Within DFT-r2SCAN, Nd2O2Se [P-3m1] is found to have a B/G ratio of 1.87, a longitudinal wave speed c$_{L}$ of 5.22 km s⁻¹, a transverse wave speed c$_{T}$ of 2.91 km s⁻¹, a Debye sound velocity v$_{D}$ of 3.24 km s⁻¹, a Θ$_{D}$ of 358 K and a minimum lattice thermal conductivity of 0.85 W m⁻¹ K⁻¹.
Within DFT-r2SCAN, Na2UW2O10 [P-1] is found to have a B/G ratio of 1.74, a longitudinal wave speed c$_{L}$ of 4.01 km s⁻¹, a transverse wave speed c$_{T}$ of 2.29 km s⁻¹, a Debye sound velocity v$_{D}$ of 2.54 km s⁻¹, a Θ$_{D}$ of 317 K and a minimum lattice thermal conductivity of 0.84 W m⁻¹ K⁻¹.
Sc$_{2}$Ga$_{3}$Al [Fmmm, #69] was studied in DFT-r2SCAN (remark: metallic, and in good metals electrons carry most of the heat), where its B/G ratio equals 1.48, its longitudinal wave speed c$_{L}$ equals 5.77 km s⁻¹, its transverse wave speed c$_{T}$ equals 3.44 km s⁻¹, its Debye sound velocity v$_{D}$ equals 3.81 km s⁻¹, its Θ$_{D}$ equals 436 K and its minimum lattice thermal conductivity equals 1.0 W m⁻¹ K⁻¹.
Within DFT-r2SCAN, Pt6ZnBi [P4/mmm] (remark: metallic, and in good metals electrons carry most of the heat) is found to have a B/G ratio of 3.67, a longitudinal wave speed c$_{L}$ of 3.89 km s⁻¹, a transverse wave speed c$_{T}$ of 1.74 km s⁻¹, a Debye sound velocity v$_{D}$ of 1.96 km s⁻¹, a Θ$_{D}$ of 231 K and a minimum lattice thermal conductivity of 0.64 W m⁻¹ K⁻¹.
BaTi2O5 [C2] was studied in DFT-r2SCAN, where its B/G ratio equals 1.87, its longitudinal wave speed c$_{L}$ equals 6.66 km s⁻¹, its transverse wave speed c$_{T}$ equals 3.72 km s⁻¹, its Debye sound velocity v$_{D}$ equals 4.14 km s⁻¹, its Θ$_{D}$ equals 528 K and its minimum lattice thermal conductivity equals 1.4 W m⁻¹ K⁻¹.
In$_{3}$Ga$_{2}$Bi$_{2}$ [C2/m, #12] was studied in r²SCAN+rVV10 (remark: metallic, and in good metals electrons carry most of the heat), where its B/G ratio equals 6.07, its longitudinal wave speed c$_{L}$ equals 2.45 km s⁻¹, its transverse wave speed c$_{T}$ equals 0.90 km s⁻¹, its Debye sound velocity v$_{D}$ equals 1.02 km s⁻¹, its Θ$_{D}$ equals 101 K and its minimum lattice thermal conductivity equals 0.26 W m⁻¹ K⁻¹.
Within DFT-r2SCAN, VNi$_{9}$Zn$_{2}$ [P4/mmm, #123] (remark: metallic, and in good metals electrons carry most of the heat) is found to have a B/G ratio of 2.14, a longitudinal wave speed c$_{L}$ of 6.13 km s⁻¹, a transverse wave speed c$_{T}$ of 3.29 km s⁻¹, a Debye sound velocity v$_{D}$ of 3.68 km s⁻¹, a Θ$_{D}$ of 493 K and a minimum lattice thermal conductivity of 1.4 W m⁻¹ K⁻¹.
CaY2Cu2AgIn3 [Amm2] was studied in DFT-r2SCAN (remark: metallic, and in good metals electrons carry most of the heat), where its B/G ratio equals 1.95, its longitudinal wave speed c$_{L}$ equals 4.24 km s⁻¹, its transverse wave speed c$_{T}$ equals 2.34 km s⁻¹, its Debye sound velocity v$_{D}$ equals 2.61 km s⁻¹, its Θ$_{D}$ equals 277 K and its minimum lattice thermal conductivity equals 0.63 W m⁻¹ K⁻¹.